## ZrSiN$_{2}$O [Cc]
DFT (PBEsol) results
volume of the conventional unit cell: 309.7 Å³
number of formula units Z: 4
volume per atom: 15.49 Å³

## 1T-TiSe2 [P-3m1]
PBE+D3(BJ) results
volume of the unit cell (3 atoms): 61.51 Å³
volume per atom: 20.50 Å³

## Ir$_{3}$Nb [P6$_{3}$/mmc]
mBEEF results
cell volume V (8 atoms): 114.3 Å³

## HgCd$_{2}$S$_{2}$Te [Cm]
Stillinger-Weber (force field) results
conventional cell volume (12 atoms): 331.4 Å³
volume per atom: 27.62 Å³

## Hg$_{3}$MgSeTe$_{3}$ [R3m]
DFT-LDA results
unit-cell volume (hexagonal axes): 773.4 Å³
number of atoms in the cell: 24

## AgRu [P-6m2]
DFT (PBEsol) results
conventional cell volume: 29.83 Å³
number of formula units Z: 1

## chalcopyrite-type CuPN$_{2}$
HSE06 hybrid DFT results
unit cell volume (16 atoms): 153.6 Å³
volume per atom: 9.600 Å³

## TiZr$_{2}$HfN$_{2}$ [Amm2]
HSE06 hybrid DFT results
volume of the conventional unit cell (12 atoms): 178.0 Å³
volume per atom: 14.83 Å³